C12H33F12N6NaO12Si2 (space group P-1, #2) was studied in r²SCAN+rVV10 shifted to the HSE06 gap, where its static refractive index n(0) equals 1.52, its electronic contribution to the dielectric constant equals 2.31, its index of refraction n for 589 nm light equals 1.53, its birefringence in the long-wavelength limit equals 0.068, its optical anisotropy Δn (589 nm) equals 0.071 and its Abbe value equals 76. Within r2SCAN, the (10-1) surface of Bi3AuO6 (space group P2/m) (ending in half a plane of Bi over 2 O, from the bulk band edges) is found to have a surface EA of 3.86 eV. Within r2SCAN, RuNb (space group P4/mmm, #123) is found to have an rms electron velocity at the Fermi level of 4.78 10⁵ m/s, an a-axis plasma energy ħω_p of 6.31 eV, an ω_p,b of 6.31 eV and an ω_p,c of 7.10 eV. Within r2SCAN, CuYOS (space group P4/nmm, #129) is found to have a max. polar LO freq. of 601 1/cm. Within r2SCAN, a dilute Mg dopant in Sn3PdSr (space group I4mm, #107) (remark: it replaces Sn; with a chemical potential of -0.09 eV for the replaced atom) is found to have a solution energy relative to the elemental solute of -0.20 eV. Hg6SSe4Te (space group P3m1, #156) was studied in r2SCAN, where its softest optical mode frequency at q = 0 (negative if unstable) equals 14.34 1/cm. Au3AgPd2Cr2 (space group Fmmm, #69) was studied in r²SCAN+rVV10, where its magnetic moment equals 1.07 μ_B/atom. The 99Ru Mössbauer spectrum of RuScY (space group P-62m, #189) was studied in r2SCAN, where its mean IS (vs. metallic Ru) equals 0.25 mm/s.